[PBEsol] Mg1 Te2 Zn1 (space group P3m1): volume of the conventional unit cell = 365.9 Å³, number of formula units Z = 3
[HSE06] platinum(II) oxide (space group P4_2/mmc): volume of the unit cell (4 atoms) = 50.92 Å³, volume per atom = 12.73 Å³
[HSE06] Ag1 Co2 Sb4 (space group C2/m): conventional cell volume (Z = 2) = 278.0 Å³
[r2SCAN] Ba4 In1 Nb1 O8 (space group Cmmm): conventional cell volume = 463.7 Å³, number of formula units Z = 2
[PET-OMat-S (machine-learned potential)] tetracobalt nitride (space group Pm-3m): volume of the conventional unit cell = 51.43 Å³, number of atoms in the cell = 5, volume per atom = 10.29 Å³
[PET-MAD-S 1.6 (machine-learned potential)] Al1 Zr3 (space group Pm-3m): cell volume = 84.88 Å³, number of formula units Z = 1
[r2SCAN] red lead (space group P4_2/mbc): cell volume = 525.6 Å³, number of atoms in the cell = 28
[GFN1-xTB (tight binding)] Si7Ge3Sn4 (space group Imm2): cell volume V (28 atoms) = 705.3 Å³
[mBEEF] grossite (calcium dialuminate): cell volume (Z = 4) = 601.6 Å³, volume per atom = 12.53 Å³
[PBEsol] Au1 Ba1 Sc1 Se3 (space group P2_1/m): cell volume (12 atoms) = 295.9 Å³
[r2SCAN] Sn1 Sr2 Te3 (space group Imm2): unit cell volume = 438.2 Å³, number of atoms in the cell = 12, volume per atom = 36.52 Å³
[PBE] cuprous oxide (space group Pn-3m): unit cell volume (Z = 2) = 79.98 Å³, volume per atom = 13.33 Å³
[r2SCAN+rVV10] C12H10Br2 (space group C2/c): unit cell volume (Z = 4) = 999.4 Å³
[HISS] Ag2 Al1 (space group I4/mmm): volume of the conventional unit cell (Z = 2) = 99.23 Å³
[r2SCAN] ordered Hf0.5Ti0.5S2 (space group P2_1/m): unit cell volume (12 atoms) = 227.9 Å³
[r2SCAN+U] Co2 Mg1 O3 (space group Cmmm): conventional cell volume (Z = 4) = 229.2 Å³
[HSE06] Ag2 Pb1 Se2 (space group P-3m1): cell volume V = 124.0 Å³, number of atoms in the cell = 5
[r2SCAN] O3 Sn1 Zr1 (space group R3m): unit cell volume (hexagonal axes) = 220.3 Å³, number of atoms in the cell = 15
[MS2] ordered Sc0.5In0.5N (space group P4/mmm): unit cell volume (4 atoms) = 48.22 Å³
[r2SCAN+rVV10] Bi1 Gd1 I6 (space group C2): conventional cell volume (16 atoms) = 693.0 Å³
[r2SCAN+rVV10] K2 Mg2 O3 (space group P2_1/c): unit cell volume = 207.6 Å³, number of atoms in the cell = 14
[LDA] Pb2 S1 Sn1 Te2 (space group P-3m1): unit cell volume = 173.2 Å³, number of formula units Z = 1
[PET-OMat-S+D3(BJ) (machine-learned potential)] Mg2TiGeN4 (space group Pmn21): cell volume = 192.9 Å³, number of atoms in the cell = 16
[r2SCAN] Al2 Cu2 Pt1 Rh1 Ti2 (space group P-4m2): conventional cell volume (Z = 1) = 112.4 Å³